Computed values

rhombohedral AsCa2Pt3 (R-3m, No. 166) / r2SCAN / ΔE_hull: 116 meV/atom / cohesive energy per atom: 4.99 eV/atom / density of states at the Fermi level: 0.36 per eV per atom / γ_bare: 5.10 mJ/(mol K²) / crystal density: 11.02 g/cm3 / SOC-corrected formation energy: -0.945 eV/atom
rhombohedral O8Rb3Ru2 (R-3m, No. 166) / r2SCAN / ΔE_hull: 0.0 meV/atom / cohesive energy per atom: 4.28 eV/atom / density of states at the Fermi level: 0.74 per eV per atom / γ_bare: 22.8 mJ/(mol K²) / crystal density: 4.06 g/cm3
rhombohedral Au4Ca2LaSr (R-3m, No. 166) / r2SCAN / ΔE_hull: 38 meV/atom / cohesive energy per atom: 3.77 eV/atom / density of states at the Fermi level: 0.57 per eV per atom / γ_bare: 10.72 mJ/(mol K²) / crystal density: 8.93 g/cm3 / SOC-corrected formation energy: -0.829 eV/atom
monoclinic La2RuSn2 (C2/m, No. 12) / r2SCAN / ΔE_hull: 63 meV/atom / cohesive energy per atom: 4.82 eV/atom / density of states at the Fermi level: 0.76 per eV per atom / γ_bare: 9.00 mJ/(mol K²) / crystal density: 7.51 g/cm3 / SOC-corrected formation energy: -0.684 eV/atom
cubic Nb6PtV (Pm-3, No. 200) / r2SCAN / ΔE_hull: 20 meV/atom / cohesive energy per atom: 6.36 eV/atom / density of states at the Fermi level: 0.98 per eV per atom / γ_bare: 18.48 mJ/(mol K²) / crystal density: 9.63 g/cm3 / SOC-corrected formation energy: -0.246 eV/atom
orthorhombic Cu3PtZn4 (Pmma, No. 51) / r2SCAN / ΔE_hull: 21 meV/atom / cohesive energy per atom: 3.14 eV/atom / density of states at the Fermi level: 0.28 per eV per atom / γ_bare: 5.28 mJ/(mol K²) / crystal density: 10.35 g/cm3 / SOC-corrected formation energy: -0.229 eV/atom
orthorhombic AsNi2Si (Pbca, No. 61) / r2SCAN / ΔE_hull: 46 meV/atom / cohesive energy per atom: 4.59 eV/atom / density of states at the Fermi level: 0.36 per eV per atom / γ_bare: 3.36 mJ/(mol K²) / crystal density: 6.96 g/cm3
tetragonal La2Mn2O7Sr (I4mm, No. 107) / r2SCAN+U / ΔE_hull: 13 meV/atom / density of states at the Fermi level: 0.07 per eV per atom / γ_bare: 1.8 mJ/(mol K²) / crystal density: 6.30 g/cm3
cubic Ag3O4Sr (Pm-3n, No. 223) / r2SCAN / ΔE_hull: 0.0 meV/atom / cohesive energy per atom: 3.70 eV/atom / density of states at the Fermi level: 0.36 per eV per atom / γ_bare: 6.80 mJ/(mol K²) / crystal density: 7.09 g/cm3
tetragonal CrFeNb2 (P4/mmm, No. 123) / r2SCAN / ΔE_hull: 113 meV/atom / cohesive energy per atom: 5.16 eV/atom / density of states at the Fermi level: 0.73 per eV per atom / γ_bare: 6.84 mJ/(mol K²) / crystal density: 8.30 g/cm3
cubic HfMnPtRu (F-43m, No. 216) / r2SCAN / ΔE_hull: 83 meV/atom / cohesive energy per atom: 6.12 eV/atom / density of states at the Fermi level: 0.23 per eV per atom / γ_bare: 2.12 mJ/(mol K²) / crystal density: 13.76 g/cm3 / SOC-corrected formation energy: -0.729 eV/atom
orthorhombic CoSnZn (Pnma, No. 62) / r2SCAN / ΔE_hull: 81 meV/atom / cohesive energy per atom: 3.11 eV/atom / density of states at the Fermi level: 0.55 per eV per atom / γ_bare: 3.87 mJ/(mol K²) / crystal density: 8.04 g/cm3 / SOC-corrected formation energy: 0.043 eV/atom
orthorhombic Co6Hf3P5 (Pmmn, No. 59) / r2SCAN / ΔE_hull: 36 meV/atom / cohesive energy per atom: 5.49 eV/atom / density of states at the Fermi level: 0.46 per eV per atom / γ_bare: 15.3 mJ/(mol K²) / crystal density: 9.79 g/cm3 / SOC-corrected formation energy: -0.889 eV/atom
orthorhombic Ru3Sn6Sr (Cmcm, No. 63) / r2SCAN / ΔE_hull: 4 meV/atom / cohesive energy per atom: 4.31 eV/atom / density of states at the Fermi level: 0.42 per eV per atom / γ_bare: 10.0 mJ/(mol K²) / crystal density: 7.85 g/cm3 / SOC-corrected formation energy: -0.279 eV/atom
trigonal C2N4Ti9 (P-3c1, No. 165) / r2SCAN / ΔE_hull: 104 meV/atom / cohesive energy per atom: 6.44 eV/atom / density of states at the Fermi level: 0.68 per eV per atom / γ_bare: 24.2 mJ/(mol K²) / crystal density: 4.97 g/cm3
tetragonal Au14CrMg (P4/mmm, No. 123) / r2SCAN / ΔE_hull: 11 meV/atom / cohesive energy per atom: 3.44 eV/atom / density of states at the Fermi level: 0.30 per eV per atom / γ_bare: 11.4 mJ/(mol K²) / crystal density: 16.95 g/cm3 / SOC-corrected formation energy: -0.123 eV/atom